First-principles data

r2SCAN+rVV10 run on Gd6BCl12 in R-3 finished: effective density of valence states at 300 K = 3.2e+19 per cm³, distance to the next valence band of its spin = 1.44 eV, distance to the valence top of the other spin = 1.14 eV
DFT-r2SCAN run on Rb3Eu(BO3)2 in Pnnm finished: effective density of valence states at 300 K = 1.2e+20 per cm³, distance to the next valence band of its spin = 0.00 eV, distance to the valence top of the other spin = 0.17 eV
r2SCAN+rVV10 run on potassium mercury plutonium sulfide (KHgPuS3) in Cmcm finished: effective density of valence states at 300 K = 1.1e+20 per cm³, distance to the next valence band of its spin = 0.00 eV, distance to the valence top of the other spin = 1.50 eV